Calculated properties

vdW-DF2 gives BaHBr$_2$ in Pm a conventional cell volume (8 atoms) of 258.1 Å³.

DFT (r2SCAN) gives KLi2AsS4 in I-42m a volume of the unit cell (Z = 2) of 358.7 Å³ and a volume per atom of 22.42 Å³.

DFT (r2SCAN) predicts that LaMo$_2$Tc$_2$Si$_2$ in Cmmm has a unit-cell volume (14 atoms) of 250.9 Å³ and a volume per atom of 17.92 Å³.

DFT (PBE) predicts that ReRu in P-3m1 has a unit-cell volume of 57.43 Å³ and a number of atoms in the cell of 4.